DFT results

With HSE06, we obtain for AgPtSb [F-43m] (remark: without LO-TO splitting) a highest Γ-point phonon frequency of 156 cm⁻¹. With r2SCAN+SOC, we obtain for Ti₂GeC [R3m] a DOS near EF (about ±0.2 eV) of 0.437 states/eV per atom and an average vF of 4.652 10⁵ m/s. With r2SCAN, we obtain for La3AgSnS7 [P63] an in-plane (ab) hole effective mass of 1.1 m0 and a hole effective mass along c of 3.7 m0. Calculations on Ni7Au [Fm-3m] with MACE-MPA-0 (machine-learned potential) yield a compression modulus of 191 GPa.